Computed values

WNi₁₄Cu [#123] | DFT (r2SCAN) | hull distance: 47 meV atom⁻¹ | atomisation energy per atom: 4.79 eV/atom | total DOS at the Fermi energy: 1.08 per eV per atom | bare electronic specific heat coefficient γ: 40.6 mJ/(mol K²) | volumetric mass density: 10.22 g/cc | ΔH_f (incl. SOC): 0.028 eV/atom